Calculated properties

Ti2SiGe (Pmmm, No. 47) by rev-vdW-DF2 -> volume of the conventional unit cell 61.03 Å³, number of formula units Z 1
NaInS2 (R-3m) by r²SCAN+rVV10 -> cell volume (hexagonal axes, Z = 3) 247.9 Å³
Al4P3N (Amm2, No. 38) by LDA -> unit cell volume (Z = 2) 273.7 Å³
Zr3SnS8 (Cm, No. 8) by rev-vdW-DF2 -> conventional cell volume (24 atoms) 549.2 Å³
Ru2Pt2NiAl5 (P4/mmm) by r²SCAN -> unit cell volume 133.8 Å³, number of atoms in the cell 10
infinite-layer SrCuO2 by r²SCAN -> cell volume (Z = 1) 52.60 Å³
R-Nb2O5 (C2/m, No. 12) by MACE-MPA-0+D3(BJ) (machine-learned potential) -> unit-cell volume 202.9 Å³, number of formula units Z 2, volume per atom 14.49 Å³
SiC (P6_3/mmc, No. 194) by GGA-PBEsol -> unit cell volume (Z = 2) 33.36 Å³, volume per atom 8.341 Å³
Rb3K3OSe2 (Fmm2, No. 42) by SevenNet-0 (machine-learned potential) -> unit cell volume 1167 Å³, number of atoms in the cell 36
tetragonal BaNi2As2 (I4/mmm, No. 139) by r²SCAN -> unit-cell volume 200.8 Å³, number of atoms in the cell 10
AgHgIn6 (P-6m2, No. 187) by GGA-PBEsol -> unit cell volume 191.3 Å³, number of formula units Z 1
SrAgZn2Si2 (P-3m1) by LDA -> unit cell volume 109.3 Å³, number of atoms in the cell 6